Within Boltzmann equation in r2SCAN+U, TiV2O4 (Fd-3m) (remark: without scattering by spins) is found to have a ratio of the best direction's lattice thermal conductivity to the worst's at 300 K by the Boltzmann equation in r2SCAN+U of 1.00, a lattice thermal conductivity in its worst direction at 300 K by the Boltzmann equation in r2SCAN+U of 29.85 W/(m K) and a mean lattice thermal conductivity in r2SCAN+U at 300 K of 29.8 W/(m K).
Ba8CuGa2 (C2/m) was studied in r²SCAN, where its volume equals 43.4 Å³/atom.
In vacancy in In2AlSb3 (I-4m2) (in the growth that favours it most) was studied in r2SCAN+rVV10 with HSE06 band edges, where its formation energy with Fermi level at valence band top (charge -2) equals 2.93 eV and its formation energy with Fermi level at valence band top (charge -3) equals 3.48 eV.
Within r2SCAN+rVV10, PbSnTe2 (10-11) (R-3m) is found to have a surface energy of 0.40 J/m2.